Calculated properties

Formula	Symmetry	Method	States at the Fermi level [per eV per atom]
Ru2YbSi2	I4/mmm	DFT-r2SCAN	1.16
In3Fe2Ca	Cmcm	DFT-r2SCAN	0.42
Au5AlSn	C2/c	DFT-r2SCAN	0.31
BiInRh	F-43m	DFT-r2SCAN	0.41
V2Ta4Si3C3	C2/c	DFT-r2SCAN	0.45
Ti3W	Fm-3m	DFT-r2SCAN	1.38
CaCo5P3	Cmcm	DFT-r2SCAN	0.34
CuCr2S4 (copper thiochromite)	Pnma	DFT-r2SCAN	0.52
Mo2VTi	P4/mmm	DFT-r2SCAN	1.30
Cu2Sc5	C2/c	DFT-r2SCAN	0.84
PtIr2La4	I-42d	DFT-r2SCAN	0.17
BiS (bismuth monosulfide)	Cm	r²SCAN+rVV10	0.050
AgPtLa2	P2_1/m	DFT-r2SCAN	0.86
La6Ge2PN	P2_1/c	r²SCAN+rVV10	0.47
Zn14AgSc	Amm2	DFT-r2SCAN	0.30
Ga5ZnSc6	Cmmm	DFT-r2SCAN	0.40
AlMg11Sr	C2/m	DFT-r2SCAN	0.40
Ni4BaAs2	Cmmm	DFT-r2SCAN	0.76
Zn2Pd2Y	P2_1/m	DFT-r2SCAN	0.47
Pd2Si (palladium silicide)	Pnma	DFT-r2SCAN	0.19
ZnRuY2	Fm-3m	DFT-r2SCAN	0.60
U3Ru4Al12	P63/mmc	DFT-r2SCAN	0.47
KAgPaSe4	P21/m	r²SCAN+rVV10	0.12
Sn4Pt2La3	C2/m	DFT-r2SCAN	0.44